When a H interstitial defect in monoclinic W₂SeS₃ (space group Pm, no. 6) is calculated with r²SCAN+rVV10 with HSE06 band edges, the zero-phonon transition energy for hole capture by the q = 0 defect is 1.05 eV, the d_FC (hole capture, initial charge state 0) is 0.09 eV, the avg. phonon energy (h⁺ capture at q = 0) is 26 meV, the Huang–Rhys factor S (lower bound, hole capture, q = 0) is 3.4, the classical barrier height E_b for nonradiative h⁺ capture at q = 0 is 2.61 eV and the PL band maximum ħω_max for radiative capture of a VBM hole in charge state 0 is 0.96 eV.

When a C-for-O substitution in monoclinic AuSbO₃ (space group C2/m, no. 12) (crystallographic position 8j, x/a = 0.13, y/b = 0.19, z/c = 0.33) is calculated with r²SCAN with HSE06 band edges (remark: further charges may be stable; The perfect crystal gains by a distortion that a defect or a carrier set off in another calculation, so it is probably unstable at 0 K, and these numbers are for the undistorted form), the no-phonon line energy for electron trapping by the defect in charge state 0 is 0.36 eV, the lattice relaxation energy for electron capture by the 0 charge state is 0.26 eV, the average vibrational quantum for electron capture by a centre of charge 0 is 47 meV and the classical barrier for nonradiative electron capture in the 0 charge state is 0.01 eV.

We ran r²SCAN with HSE06 band edges on N on O's site in Na2Te2O5 (space group C2/c) (site 8f at 0.15 0.5 0.25) (remark: further charges may be stable) and found that its no-phonon line energy for electron trapping by the defect in charge state 0 is 3.14 eV, its lattice relaxation energy for electron capture by the 0 charge state is 1.08 eV, its average vibrational quantum for electron capture by a centre of charge 0 is 48 meV, its HR factor S, lower limit (e⁻ capture, charge state 0) is 22.5 and its E_em (radiative e⁻ capture, initial charge 0) is 2.07 eV.

When a N-for-O substitution in triclinic Ca₂ZrTiSi₂O₁₀ (space group P-1, no. 2) (on the 2i (0.39, 0.24, 0.57) site) is calculated with r²SCAN with HSE06 band edges, the no-phonon line energy for electron trapping by the defect in charge state 0 is 2.96 eV, the lattice relaxation energy for electron capture by the 0 charge state is 1.55 eV, the average vibrational quantum for electron capture by a centre of charge 0 is 64 meV, the HR factor S, lower limit (e⁻ capture, charge state 0) is 24.4, the classical barrier for nonradiative electron capture in the 0 charge state is 0.32 eV and the E_em (radiative e⁻ capture, initial charge 0) is 1.41 eV.

We ran r²SCAN+rVV10 with HSE06 band edges on a vanadium-for-Zn substitution in orthorhombic Ba₂ZnSb₂ (space group Ibam, no. 72) and found that its zero-phonon transition energy for hole capture by the q = 0 defect is 0.49 eV, its d_FC (hole capture, initial charge state 0) is 0.19 eV, its avg. phonon energy (h⁺ capture at q = 0) is 14 meV, its Huang–Rhys factor S (lower bound, hole capture, q = 0) is 13.4, its classical barrier height E_b for nonradiative h⁺ capture at q = 0 is 0.12 eV and its PL band maximum ħω_max for radiative capture of a VBM hole in charge state 0 is 0.30 eV.

When a N-for-O substitution in huntite-type holmium aluminum borate (9e Wyckoff site, (x, y, z) = (0.59, 0, 0.5)) is calculated with r²SCAN with HSE06 band edges (remark: further charges may be stable), the no-phonon line energy for electron trapping by the defect in charge state 0 is 4.63 eV, the lattice relaxation energy for electron capture by the 0 charge state is 1.46 eV, the average vibrational quantum for electron capture by a centre of charge 0 is 96 meV, the classical barrier for nonradiative electron capture in the 0 charge state is 1.72 eV, the E_em (radiative e⁻ capture, initial charge 0) is 3.17 eV and the full width at half maximum of the emission band at 300 K for electron capture at charge 0 is 0.90 eV.

When an Y-site vacancy in monoclinic Y₄Ga₂O₉ (space group P2₁/c, no. 14) (4e Wyckoff site, (x, y, z) = (0.41, 0.63, 0.06)) is calculated with r²SCAN with HSE06 band edges (remark: further charges may be stable), the no-phonon line energy for electron trapping by the defect in charge state -2 is 3.40 eV, the lattice relaxation energy for electron capture by the -2 charge state is 1.27 eV, the average vibrational quantum for electron capture by a centre of charge -2 is 46 meV, the HR factor S, lower limit (e⁻ capture, charge state -2) is 27.8, the classical barrier for nonradiative electron capture in the -2 charge state is 0.89 eV and the E_em (radiative e⁻ capture, initial charge -2) is 2.13 eV.

We ran r²SCAN+rVV10 with HSE06 band edges on an O-for-S substitution in rock-salt barium sulfide and found that its no-phonon line energy for electron trapping by the defect in charge state +1 is 2.68 eV, its lattice relaxation energy for electron capture by the +1 charge state is 0.66 eV, its average vibrational quantum for electron capture by a centre of charge +1 is 18 meV, its HR factor S, lower limit (e⁻ capture, charge state +1) is 37.0, its classical barrier for nonradiative electron capture in the +1 charge state is 1.56 eV and its E_em (radiative e⁻ capture, initial charge +1) is 2.02 eV.